cubic BiNi4Mn4Sb3 in #215 by r2SCAN → volume 17 Å³ per atom
rhombohedral LiCoC2O6 in #148 by r2SCAN+U shifted to the HSE06 gap → long-wavelength limit of the optical refractive index n_∞ 1.98, ion-clamped dielectric constant 3.90, real part of the complex refractive index at 589 nm 2.05, optical anisotropy Δn in the long-wavelength limit 0.350, 589 nm birefringence 0.393, Abbe coefficient 18
β-molybdenum diboride(10-14) surface in #166 by RPBE → energy of hydrogen adsorption with the revised Perdew–Burke–Ernzerhof (RPBE) functional -0.72 eV, E_ads of OH (RPBE) -1.11 eV, H adsorption energy minus OH adsorption energy (RPBE) 0.39 eV
Fe5B2 in Cmmm by PBEsol → density of electronic states g(E) within roughly 0.2 eV on either side of the Fermi level 0.630 states/eV per atom, spin polarization around the Fermi energy -10.09 %, max. atomic spin moment m_s 2.368 μ_B, MAE per atom (> 0 for easy axis) -0.075 meV atom⁻¹, K_u -1.291 MJ/m³, M_orb for the most magnetic atomic species 0.034 μ_B
orthorhombic NbGaMg2N4 in #31 by r2SCAN → ΔE_f -1.0 eV/atom
non-crystalline Si-Al-La-O (cation ratio Si:Al:La = 74:18:8) by HSE06 (remark: a learned potential made the glass) → calculated electronic band gap taking tail states into account 5.755 eV
trigonal SnNaRbF6 in #163 by r2SCAN → distance to the convex hull 20 meV atom⁻¹, E_coh 4.10 eV/atom, volumetric mass density 3.35 g/cc, formation enthalpy with spin-orbit coupling -2.946 eV/atom
ZnGeAsP in Cc, Zn vacancy, in the growth that favours it most by r2SCAN with HSE06 band edges (remark: further charges may be stable) → formation energy at the VBM for charge state 0 2.35 eV, formation energy at the VBM for charge state -2 2.87 eV
LaAu2Al3 in C2/m by r2SCAN → ΔE_f -0.7 eV/atom
monoclinic IrAg3F7 in #8 by r2SCAN → average net Bader charge per Ag atom 0.81 e, average net Bader charge per Ir atom 2.11 e, average net Bader charge per F atom -0.65 e
tetragonal TcRb2Br2Cl4 in #139 by r2SCAN+rVV10 → Tc NQCC (absolute value) 7.77 MHz, highest NQR transition frequency for Tc 1.29 MHz, V_zz(Br) 31.4 ×10²¹ V/m², η_Q(Br) 0.00, Br NQCC (absolute value) 234 MHz, highest NQR transition frequency for Br 117 MHz
Heusler GaTiNi2 in #225, neutral titanium vacancy, Ti-rich chemical potentials by r2SCAN → formation energy of the unrelaxed defect 2.68 eV, change in total magnetic moment 0.0 μ_B
Mg2GeO4 in Fddd by r2SCAN → ∂E_g/∂p 30.4 meV/GPa, calculated slope of E_g versus the natural logarithm of volume -3.62 eV, calculated derivative of the smallest direct gap with respect to ln V -3.17 eV, B 119 GPa [measured: Mg2GeO4 (phase not stated): bulk modulus = 179 GPa]
tetragonal Ga3CuP2Se2 in #115 by HSE06 + spin-orbit coupling → thermopower of the undoped material at 900 K assuming DOS-proportional scattering -830 μV/K
orthorhombic AlCr5 in #65, germanium-on-aluminum substitution, 1 of 4 replaced by HSE06 (remark: doubtful: the moment doesn't fit the electron count, so bands are partly filled on this k-mesh) → calculated energy gap between occupied and unoccupied states 0.000 eV, net spin magnetisation per cell 12.25 μ_B, max. atomic spin moment m_s 3.236 μ_B
monoclinic Ni4GdCa3Cs23F48 in #8 by r2SCAN+U (remark: the magnetic order is undecided) → largest local moment 6.84 μ_B, magnetization 0.05 T, E(lowest non-FM order) − E(FM) 0.0 meV per magnetic atom
K3LiRhO4 in C2/c by r2SCAN → Néel temperature 6.5 K, magnetic transition temperature (MFA) 8.4 K, asymptotic Curie temperature 0.13 K, magnon bandwidth W 1.8 meV, speed of the fastest magnons 0.60 km s⁻¹, minimum spin-wave velocity 0.44 km s⁻¹
hexagonal KPb2C2O6F in #194 by r2SCAN+rVV10 → ΔE_f -1.8 eV/atom
orthorhombic InAu2Ba2 in #71 by r2SCAN → density of electronic states g(E) within roughly 0.4 eV on either side of the Fermi level 0.588 states/eV per atom
monoclinic CoNiTe4 in #12 by r2SCAN+rVV10 → V_zz(Ni) 1.21 ×10²¹ V/m², η_Q(Ni) 0.11, Ni NQCC (absolute value) 4.75 MHz, highest NQR transition frequency for Ni 2.38 MHz, V_zz(Co) 2.20 ×10²¹ V/m², η_Q(Co) 0.19
monoclinic Cd2Ca2Sb3 in #12 by r2SCAN+rVV10 → average net Bader charge per Ca atom 1.42 e, average net Bader charge per Cd atom 0.25 e, average net Bader charge per Sb atom -1.11 e
orthorhombic PbHgAg2Se2Te2 in #42 by PET-OMAD-S (machine-learned potential) (remark: metallic, and in good metals electrons carry most of the heat; the lattice part leaves out scattering by electrons, so may be too high) → lowest q = 0 optical phonon frequency ν_opt (minus sign if imaginary) 18.51 cm^-1, average κ_L at 300 K 0.362 W/(m K), lattice thermal conductivity (κ_xx + κ_yy + κ_zz)/3 at 300 K with one isotope per element 0.362 W/(m K)
C13H18N4O3S in P-1 by r2SCAN+rVV10 shifted to the HSE06 gap → long-wavelength limit of the optical refractive index n_∞ 1.81, ion-clamped dielectric constant 3.27, real part of the complex refractive index at 589 nm 1.89, optical anisotropy Δn in the long-wavelength limit 0.489, 589 nm birefringence 0.632, Abbe coefficient 10
orthorhombic Ti4YN6 in #63 by r2SCAN → shear modulus μ 159 GPa, Young's modulus E 391 GPa, negative ratio of transverse to axial strain 0.23, volumetric mass density 5.24 g/cc, B 236 GPa, universal anisotropic index 0.13
hexagonal Pd13Ti3 in #187, lattice fixed to that of Ti3Ni13 by PBEsol+DMFT → largest long-lived d-shell local moment in the paramagnetic state 0.089 μ_B, max. d-shell μ_inst 1.624 μ_B
tetragonal InAlMn2N in #123 by SevenNet-l3i5 (machine-learned potential) (remark: without LO-TO splitting) → top zone-centre optical mode 614 cm^-1
tetragonal Pd4NbTi5 in #123 by r2SCAN → Fermi-level density of states 0.92 per eV per atom
cubic OsHf in #221, conduction-band electrons by HSE06 + spin-orbit coupling → absolute Seebeck coefficient S(T = 300 K) at doping level N = 1e+18 cm⁻³ 6 μV/K, absolute Seebeck coefficient S(T = 300 K) at doping level N = 1e+19 cm⁻³ 6 μV/K, absolute Seebeck coefficient S(T = 300 K) at doping level N = 1e+20 cm⁻³ 6 μV/K, absolute Seebeck coefficient S(T = 300 K) at doping level N = 1e+21 cm⁻³ 3 μV/K
pseudobrookite-type dialuminium titanium pentaoxide by r2SCAN, at 300 K with vibrations → equilibrium volume at 300 K (r2SCAN + phonons) 10.27 Å³ per atom
tetragonal Al8Cr4Nd in #139 by r2SCAN → ΔE_f -0.3 eV/atom
SrCuV2O7 in Pnma by r2SCAN shifted to the HSE06 gap → E_onset (direct absorption, α = 1/μm) 4.02 eV, calculated offset of the absorption onset above the band gap 0.40 eV, E_onset (direct absorption, α = 10/μm) 5.22 eV, 589 nm absorption coefficient due to k-conserving transitions 0.00 per μm, ideal solar cell efficiency for a 0.5 μm thick absorber with direct absorption only 0.0 %
rhombohedral copper(I) ferrite, start: r²SCAN by spin-polarised G0W0 from r2SCAN (with r2SCAN+U's spin-orbit coupling added) → CBM spin splitting (G0W0+SOC, r²SCAN starting point) 0.00 eV, position of the lowest empty d state relative to the CBM from r²SCAN-based G₀W₀ with spin-orbit coupling 0.00 eV